Computed values

When MoIr3 [P63/mmc] is calculated with PBEsol+DMFT, the electronic heat capacity coefficient γ is 7.024 mJ/(mol K²).
We ran PBEsol+DMFT on trigonal CoPd [P-3m1] and found that its electronic heat capacity coefficient γ is 41.26 mJ/(mol K²).